1. BaMnO3 in P-6m2: HSE06 hybrid DFT computed least direct gap 3.53 eV
2. Ti(0001) on HfO2(210) (polar orthorhombic hafnia structure): r²SCAN+rVV10 (remark: this method failed its lab check) work of separation 2.61 J/m², work of adhesion (at most twice the metal's surface energy) 2.61 J/m², contact angle 85 degrees
3. Sb5ScU3 in P63/mcm: r²SCAN+rVV10 absorption of a small sphere in water (400 to 700 nm) 13 μm²/μm³, absorption of a small sphere in water (700 to 1350 nm) 4.4 μm²/μm³
4. FeO2Zn in Pmc21: spin-polarised G0W0@HSE06 (with r²SCAN+U's spin-orbit coupling added) splitting of the conduction edge between the spins by G0W0 from HSE06 with spin-orbit coupling 0.00 eV, band gap by G0W0 from HSE06 with spin-orbit coupling 1.37 eV, margin from the conduction edge up to the lowest empty d level by G0W0 from HSE06 with spin-orbit coupling 2.99 eV
5. FeB-type manganese monoboride: r2SCAN meta-GGA (remark: without LO-TO splitting) highest zone-center phonon frequency 776 cm⁻¹
6. BiCaPd in Pnma: r2SCAN meta-GGA mean Bader basin volume (Ca) 14.6 Å³, mean Bader basin volume (Pd) 25.7 Å³, mean Bader basin volume (Bi) 32.2 Å³
7. AsCu3Se4 in P-43m: r²SCAN+D3(BJ)-ATM density of states within about 0.4 eV of the Fermi level 0.438 states/eV per atom
8. cubic TaC(100) on a SiC(110) (F-43m) substrate: r²SCAN+rVV10 shortest distance across 1.53 Å, interface dipole -1.39 eV
9. NbTa4W4 in I4/mmm: r2SCAN meta-GGA resistivity times mean free path along worst axis 8.71 ×10⁻¹⁶ Ω m²
10. NaSb2Zn in Pmmn, (013) surface plane: r²SCAN+rVV10 surface energy 0.46 J/m²
11. Ba3Ir2LiO9 in P63/mmc: r²SCAN with the gap of HSE06, with independent particles film's extinction coefficient k at 365 nm 0.72, film's refractive index n at 365 nm 1.94
12. Ta2NbV3Mn6 in Cmmm, +3% biaxial strain in the (010) plane: r2SCAN meta-GGA density of states within about 0.4 eV of the Fermi level 0.390 states/eV per atom, energy relative to the unstrained cell 27.70 meV/atom, mean in-plane stress, positive in tension 10.73 GPa
13. trigonal ThCu2P2(0001) on a monoclinic La2Si2O7(001) substrate: r²SCAN+rVV10 work of separation 0.73 J/m², shortest distance across 2.01 Å, interface dipole -0.01 eV
14. AuCa4Mg3 in P4/mmm: r2SCAN meta-GGA absorption of a small sphere in water (400 to 700 nm) 36 μm²/μm³, absorption of a small sphere in water (700 to 1350 nm) 6.4 μm²/μm³
15. Cs2AlF5 (cesium pentafluoroaluminate) in Pmn21: r2SCAN meta-GGA electrons per atom (filled shells, Cs 5p) 5.9, band centre from the valence band top (filled shells, Cs 5p) -4.99 eV, electrons per atom (filled shells, Al 3p) 0.5, band centre from the valence band top (filled shells, Al 3p) -3.50 eV, electrons per atom (filled shells, F 2p) 5.7, band centre from the valence band top (filled shells, F 2p) -1.94 eV
16. RbSbBrF3 in P-1, interstitial Br: r²SCAN with HSE06 band edges zero phonon line (electron capture at charge 0) 3.14 eV, relaxation energy (electron capture at charge 0) 1.23 eV, mean phonon energy (electron capture at charge 0) 19 meV, lower bound on the Huang Rhys factor (electron capture at charge 0) 63.3, classical barrier to nonradiative capture (electron capture at charge 0) 0.74 eV, emission peak if radiative (electron capture at charge 0) 1.91 eV
17. Ni3Pt in Pmmm: r2SCAN meta-GGA plasma frequency 6.40 eV, rms Fermi velocity 3.91 ×10⁵ m/s, resistivity times mean free path 6.10 ×10⁻¹⁶ Ω m², lowest plasma frequency 6.08 eV, highest plasma frequency 6.65 eV, resistivity times mean free path along best axis 5.39 ×10⁻¹⁶ Ω m²
18. In5IrLa in P4/mmm: r2SCAN meta-GGA resistivity from phonons at 300 K (in the basal plane) 13.51 μΩ cm, resistivity from phonons at 300 K (along c) 20.54 μΩ cm, electron-phonon coupling constant λ 0.289, electrons' mean free path at 300 K 12.30 nm
19. Cd2Cs2SSe2 in C2/m: r²SCAN+rVV10 shifted to the HSE06 gap computed onset above band gap 0.12 eV, onset of direct absorption at 10 per μm 3.22 eV, direct absorption at 589 nm 0.00 per μm, efficiency of an ideal solar cell 0.5 μm thick by direct absorption 12.3 %
20. IrMn2Si in F-43m: r2SCAN meta-GGA wavelength (dip in reflectance) 630 nm, reflectance (dip in reflectance) 46 %
21. KNbO3/CaZrO3 on KTaO3(001): a dielectric-dependent hybrid + SOC hole barrier from the first layer into the second 0.508 eV, computed first layer's gap 2.902 eV, computed second layer's gap 6.178 eV
22. LaMgPt in P-62m: r2SCAN meta-GGA formation energy -0.96 eV per atom
23. La8PS3Te4 in R-3m, single La ↔ Te site swap, charge: 0: r²SCAN+rVV10 (remark: ends as another defect, in which an exchanged atom lies far from the site that it was given) energy to exchange two nearby atoms 6.48 eV
24. CdCu2S3SeTi in Cm, neutral vacant Cu site (Va_{Cu}): r2SCAN meta-GGA change of the net moment by a vacancy 0.00 μB